Calculated properties

When TaNi3Ge2 (P63/mmc) is calculated with PBEsol+DMFT, the γ_el is 9.096 mJ/(mol K²).
When MnIr2Zn (P4/mmm) is calculated with PBEsol+DMFT (remark: not the ground state), the γ_el is 18.584 mJ/(mol K²).
We ran DFT (r2SCAN) on Ir2ZnSi (Cmcm) and found that its E_hull is 84 meV/atom, its cohesive energy of the solid is 5.55 eV/atom, its total DOS at the Fermi energy is 0.45 per eV per atom, its γ_band is 4.20 mJ/(mol K²), its theoretical density is 14.48 g/cm³ and its SOC-corrected formation energy is -0.429 eV/atom.
We ran PET-OMAD-S (machine-learned potential) on delta-NiIn and found that its isotropically averaged linear thermal expansion coefficient (TEC) at room temperature is 19.48 ×10⁻⁶ K⁻¹, its heat-capacity-weighted average of the mode Grüneisen parameters at room temperature is 2.739, its constant-pressure heat capacity at room temperature is 50.50 J/(mol K) and its entropy at 298.15 K is 79.16 J/(mol K).
We ran DFT (r2SCAN) on CaPtGa3 (Cmcm) and found that its E_hull is 0.0 meV/atom, its cohesive energy of the solid is 4.01 eV/atom, its total DOS at the Fermi energy is 0.24 per eV per atom, its γ_band is 2.85 mJ/(mol K²), its theoretical density is 7.75 g/cm³ and its SOC-corrected formation energy is -0.738 eV/atom.
We ran PBEsol+DMFT on the (100) surface of MgMo2Si2 (P4/mbm) (6.6 Å film) and found that its γ_el is 15.495 mJ/(mol K²).
When La4Rh3Au (Pmm2) is calculated with DFT (r2SCAN), the E_hull is 30 meV/atom, the cohesive energy of the solid is 5.24 eV/atom, the total DOS at the Fermi energy is 0.58 per eV per atom, the γ_band is 10.96 mJ/(mol K²), the theoretical density is 8.97 g/cm³ and the SOC-corrected formation energy is -0.810 eV/atom.
We ran DFT (r2SCAN) on Ir5GaAl4 (P4/mmm) and found that its E_hull is 5 meV/atom, its cohesive energy of the solid is 6.20 eV/atom, its total DOS at the Fermi energy is 0.21 per eV per atom, its γ_band is 4.8 mJ/(mol K²), its theoretical density is 14.02 g/cm³ and its SOC-corrected formation energy is -0.885 eV/atom.
We ran DFT (r2SCAN) on Rb7Au5H2 (Immm) and found that its E_hull is 53 meV/atom, its cohesive energy of the solid is 2.18 eV/atom, its total DOS at the Fermi energy is 0.31 per eV per atom, its γ_band is 10.1 mJ/(mol K²), its theoretical density is 5.72 g/cm³ and its SOC-corrected formation energy is -0.225 eV/atom.
When CoSnO3 (R-3) is calculated with r2SCAN+U, the isochoric heat capacity C_V at T = 50 K is 12.0 J/(mol K), the isochoric heat capacity C_V at T = 100 K is 37.5 J/(mol K), the isochoric heat capacity C_V at T = 200 K is 76.0 J/(mol K), the isochoric heat capacity C_V at T = 298 K is 96.5 J/(mol K), the isochoric heat capacity C_V at T = 600 K is 116.0 J/(mol K) and the isochoric heat capacity C_V at T = 1000 K is 121.5 J/(mol K).
We ran DFT (r2SCAN) on EuCO3 (Pnma) and found that its phonon entropy at 50 K is 10.5 J/(mol K), its phonon entropy at 100 K is 35.0 J/(mol K), its phonon entropy at 200 K is 76.0 J/(mol K), its phonon entropy at 298 K is 106.5 J/(mol K), its phonon entropy at 600 K is 172.0 J/(mol K) and its phonon entropy at 1000 K is 228.5 J/(mol K).
When Ba2Ru7O18 (P-1) is calculated with DFT (r2SCAN), the isochoric heat capacity C_V at T = 50 K is 70 J/(mol K), the isochoric heat capacity C_V at T = 100 K is 192 J/(mol K), the isochoric heat capacity C_V at T = 200 K is 397 J/(mol K), the isochoric heat capacity C_V at T = 298 K is 510 J/(mol K), the isochoric heat capacity C_V at T = 600 K is 624 J/(mol K) and the isochoric heat capacity C_V at T = 1000 K is 653 J/(mol K).
We ran DFT (r2SCAN) on CuMnVS4 (Imma) and found that its isochoric heat capacity C_V at T = 50 K is 28.0 J/(mol K), its isochoric heat capacity C_V at T = 100 K is 83.3 J/(mol K), its isochoric heat capacity C_V at T = 200 K is 138.6 J/(mol K), its isochoric heat capacity C_V at T = 298 K is 156.8 J/(mol K), its isochoric heat capacity C_V at T = 600 K is 170.1 J/(mol K) and its isochoric heat capacity C_V at T = 1000 K is 172.9 J/(mol K).
We ran PET-OMat, by thermodynamic integration on Ho4PdGa12 (Im-3m) and found that its melting point predicted by a universal machine-learning interatomic potential is 1084 K, its heat of fusion by a universal potential is 301 kJ/mol and its volume change on melting (universal potential) is 8.2 %.
When In6WO12 (R-3) is calculated with DFT (r2SCAN), the phonon entropy at 50 K is 30 J/(mol K), the phonon entropy at 100 K is 110 J/(mol K), the phonon entropy at 200 K is 270 J/(mol K), the phonon entropy at 298 K is 405 J/(mol K), the phonon entropy at 600 K is 694 J/(mol K) and the phonon entropy at 1000 K is 925 J/(mol K).
When MgMoPt6 (P4/mmm) is calculated with PBEsol+DMFT, the γ_el is 15.720 mJ/(mol K²).
We ran PBEsol+DMFT on Cr2Ga (I4/mcm) and found that its γ_el is 11.010 mJ/(mol K²).
We ran DFT (r2SCAN) on BiZrIrO6 (P-31c) and found that its E_hull is 114 meV/atom, its cohesive energy of the solid is 5.40 eV/atom, its total DOS at the Fermi energy is 0.27 per eV per atom, its γ_band is 5.67 mJ/(mol K²), its theoretical density is 8.03 g/cm³ and its SOC-corrected formation energy is -1.790 eV/atom.
We ran r2SCAN+rVV10 on NiV2Te5 (Cmcm) and found that its E_hull is 93 meV/atom, its cohesive energy of the solid is 3.78 eV/atom, its total DOS at the Fermi energy is 0.68 per eV per atom, its γ_band is 12.80 mJ/(mol K²), its theoretical density is 6.54 g/cm³ and its SOC-corrected formation energy is -0.367 eV/atom.
We ran DFT (r2SCAN) on SrPtZn (P4/nmm) and found that its E_hull is 26 meV/atom, its cohesive energy of the solid is 3.74 eV/atom, its total DOS at the Fermi energy is 0.23 per eV per atom, its γ_band is 1.65 mJ/(mol K²), its theoretical density is 8.44 g/cm³ and its SOC-corrected formation energy is -0.720 eV/atom.
We ran DFT (r2SCAN) on W2O3(PO4)2 (Pnma) and found that its isochoric heat capacity C_V at T = 50 K is 39 J/(mol K), its isochoric heat capacity C_V at T = 100 K is 99 J/(mol K), its isochoric heat capacity C_V at T = 200 K is 189 J/(mol K), its isochoric heat capacity C_V at T = 298 K is 244 J/(mol K), its isochoric heat capacity C_V at T = 600 K is 322 J/(mol K) and its isochoric heat capacity C_V at T = 1000 K is 352 J/(mol K).
When Sc2SnGe (C2/m) is calculated with PET-MAD, harmonic, on a structure that the potential relaxed and DFT didn't, the first phononic band gap edge ratio from a machine-learned interatomic potential (upper/lower, 1 when there is no gap) is 1, the zero-point vibrational energy (ZPVE) from a machine-learning interatomic potential is 30.6 meV/atom and the vibrational entropy at 298 K from a machine-learning potential is 133.6 J/(mol K).
We ran DFT (r2SCAN) on Ag6GeO4(SeO4) (I41/amd) and found that its E_hull is 0.0 meV/atom, its cohesive energy of the solid is 3.55 eV/atom, its total DOS at the Fermi energy is 0.03 per eV per atom, its γ_band is 1.1 mJ/(mol K²) and its theoretical density is 6.70 g/cm³.
We ran r2SCAN, harmonic on ScGeSi (Cmcm) and found that its lattice vibrational entropy (r2SCAN, T = 298 K) is 84.3 J/(mol K), its highest optical phonon frequency at the Gamma point calculated with r2SCAN without LO/TO splitting is 435 1/cm, its r2SCAN most negative phonon frequency (0 if no imaginary modes) is 0 1/cm, its min ω_opt(Γ) (r2SCAN, < 0 if imaginary) is 103 1/cm, its mean phonon wavenumber at the r²SCAN level is 211 1/cm and its zero-point energy (ZPE) calculated with r2SCAN is 39.2 meV/atom.